DFT results

At the r2SCAN shifted to the HSE06 gap level, orthorhombic GdCmZr₂O₇ (Imma) shows a direct absorption onset at α = 1 μm⁻¹ of 4.81 eV, a computed onset–gap separation (E_onset − E_gap) of 0.61 eV, a direct absorption onset at α = 10 μm⁻¹ of 5.91 eV, a direct absorption coefficient at 589 nm of 0.00 per μm and a photovoltaic efficiency limit of a 0.5 μm film from direct optical transitions of 0.0 %.

At the SOGGA11 level, Pd2AgZn (P4/mmm) shows a DOS within ~0.4 eV of EF of 0.273 states/eV per atom.